First-principles data

| crystal | space group | case | theory | remark | result |
|---|---|---|---|---|---|
| PtInGa2 | Cmcm | - | r²SCAN | - | intraband plasma frequency 5.49 eV; square root of the mean-square Fermi velocity 9.20 ×10⁵ m/s; ρλ 15.8 ×10⁻¹⁶ Ω m²; lowest free-carrier plasma energy 4.87 eV; Drude plasma energy (maximum over directions) 6.14 eV; ρλ along the most favorable axis 12.9 ×10⁻¹⁶ Ω m² |
| tetragonal Ag2CuSbSe4 | No. 121 | - | r2SCAN+rVV10 | - | heat of formation -0.13 eV per atom |
| trigonal BaScAu2Ga2 | No. 164 | - | GGA-PBEsol | - | lowest ω_opt(Γ) (< 0 if imaginary) 57.35 cm-1 |
| tetragonal Na3PS4 | No. 114 | p-type carriers | r2SCAN + spin-orbit coupling | - | 900 K Seebeck coefficient when doped to 1e+18 carriers per cubic centimeter 759 μV K⁻¹; 900 K Seebeck coefficient when doped to 1e+19 carriers per cubic centimeter 561 μV K⁻¹; 900 K Seebeck coefficient when doped to 1e+20 carriers per cubic centimeter 363 μV K⁻¹; 900 K Seebeck coefficient when doped to 1e+21 carriers per cubic centimeter 172 μV K⁻¹ |
| monoclinic Hf4S2Se5Te | No. 6 | Bi replacing Se (site 4 of 5), 1/20 substitution | r2SCAN+D3(BJ) | - | energy of substitution 3.17 eV |
| YZrNi8B2 | P6/mmm | - | r²SCAN | - | cell volume per atom 11.8 Å^3/atom |
| TaPdPt3 | C2/c | - | r²SCAN | - | cell volume per atom 15.4 Å^3/atom |
| K2Np(BO3)2 | R-3m | - | r2SCAN shifted to the HSE06 gap | - | zero-frequency electronic refractive index 1.70; ε_inf 2.89; refractive index at 589 nm 1.72; static electronic birefringence 0.079; birefringence at 589 nm 0.085; constringence 48 |
| monoclinic Tl2PaF7 | No. 15 | - | r²SCAN | - | electron effective mass mn* (density of states) 27 m_e; conduction-band effective DOS at 300 K 3.5e+21 cm^-3; energy of the next conduction band above the lowest one 0.00 eV; hole effective mass mh* 2.1 m_e; effective hole mass for density of states calculations 3.3 m_e; effective valence band density of states (300 K) 1.5e+20 cm^-3 |
| tetragonal RhTaO4 | No. 109 | - | r²SCAN | - | total (electronic + ionic) dielectric constant 25.1 |
| CrCl3 | C2/m | at 600 K | r2SCAN+U+rVV10 | - | lattice thermal conductivity (kL) 3.8 W/(m K); isotopically pure lattice thermal conductivity 3.8 W/(m K); lattice thermal conductivity at a crystallite size of 100 nm 3.0 W/(m K); lattice thermal diffusivity αL 2.1 mm²/s; volumetric heat capacity at constant volume 1.81 MJ/(m³ K); heat-capacity-weighted phonon–phonon linewidth in per cent of frequency 2.0 |
| trigonal RbLi2AcSb2 | No. 164 | - | HSE | - | calculated minimum direct band gap 1.70 eV; calculated band-gap energy (incl. SOC) 1.08 eV; calculated lowest direct bandgap including spin-orbit interaction 1.46 eV |
| trigonal Ca2MgO3 | No. 164 | N replacing O, Wyckoff position 2d (1/3, 2/3, 0.85) | HSE | further charges may be stable | (+3/+2) defect level below the bottom of the conduction band 5.58 eV; (+2/0) defect level above the top of the valence band 1.17 eV; (+2/0) defect level below the bottom of the conduction band 4.56 eV; (0/−1) defect level above the top of the valence band 2.44 eV; (0/−1) defect level below the bottom of the conduction band 3.29 eV |
| triclinic Ti4O7 | No. 1 | - | PBEsol+DMFT at 600 K | - | relative DMFT spectral weight of the magnetic ions at the poorer gap edge (taken as 0 for no gap or a gap set by a wide band) 71 % |
| tetragonal Sr2Au3Ga4Sb | No. 115 | - | r²SCAN | - | average Bader volume of Sr 19.4 Å3; average Bader volume of Au 28.1 Å3; average Bader volume of Ga 18.0 Å3; average Bader volume of Sb 28.0 Å3 |
| mullite-type Bi2Ga4O9 | - | - | GLLB-SC | - | calculated difference between the direct and fundamental band gaps (GLLB-SC) 0.04 eV |
| Al2Te5 | I4/m | temperature: 300, bands: hse06, carriers: electrons, doping: 19 | perturbation theory (r2SCAN) | - | electronic dielectric constant supplied to AMSET 11.0 |
| C5H4N2O3Se2 | P-1 | at 2 GPa | r2SCAN+D4 | - | effective mass of electrons 1.75 m_e |
| interface between a-P0.8La0.2O2.3 and 4H-SiC | - | - | dielectric-dependent PBE0 | a learned potential made the glass | calculated Eg,ins 9.031 eV |
| trigonal Hg2Pt3SnS6 | No. 164 | - | r²SCAN | - | density of states at the Fermi level with spin-orbit coupling 0.12 per eV per atom |
| hexagonal MoTe2(0001)/Ba4As2O(001) junction | - | - | r2SCAN+rVV10 | - | work per unit area to separate the interface into two free surfaces 0.42 J/m2; shortest nearest-neighbour distance across the interface 3.50 Å; interface dipole Δ 1.11 eV |
| Pt5GaP | P4/mmm | - | r²SCAN | - | average Bader volume of Pt 16.9 Å3; average Bader volume of Ga 10.4 Å3; average Bader volume of P 10.8 Å3 |
| tetragonal Ga4GeSb2Te | No. 121 | - | r2SCAN + spin-orbit coupling | The undoped crystal's own electrons and holes change the coefficient by 10 μV/K or more up to 10¹⁸ per cm³ at 600 K and up to 10¹⁹ at 900 K, and the second set's often at heavier doping and lower temperature too. Those values, of which some even have their sign reversed, hang on the gap, and on giving electrons and holes the same relaxation time. r2SCAN usually makes a gap too narrow. HSE06 gives these bands a gap of 0.74 eV | thermoelectric power of the undoped crystal at 300 K -336 μV K⁻¹; thermoelectric power of the undoped crystal at 600 K -194 μV K⁻¹; thermoelectric power of the undoped crystal at 900 K -147 μV K⁻¹ |
| CoCrO4 | Cmcm | - | PBEsol+DMFT at 600 K, paramagnetic | - | largest DMFT instantaneous local moment m_inst along the spin quantisation axis 2.84 μB; maximum persistent local magnetic moment along one axis in the paramagnetic state (DMFT) 2.79 μB; paramagnetic DFT+DMFT gap 1.45 eV |